Simulation summary

CsTc3Sb5 (P6/mmm)
functional: r2SCAN meta-GGA
calculated density: 6.46 g/cm^3
cohesive energy: 3.65 eV atom⁻¹
N(E_F): 0.49 per eV per atom

Ba2MnF6 (Fm-3m)
functional: DFT (PBE)
largest atom-resolved magnetic moment: 4.07 μB
net magnetization: 0.00 T
energy gain of the FM state over the most stable alternative spin configuration: -2 meV per magnetic atom

dicobalt phosphide (Co2P) (Fm-3m, cubic)
functional: SevenNet-0 (machine-learned potential)
lowest zone-centre optic mode frequency (negative when imaginary): 212.4 1/cm

Ca1 I4 La2 Pb1 (Imm2, orthorhombic)
functional: r2SCAN meta-GGA
calculated density: 5.09 g/cm^3
E_hull (compound itself excluded from the hull): 128 meV atom⁻¹
cohesive energy: 3.67 eV atom⁻¹
N(E_F): 0.09 per eV per atom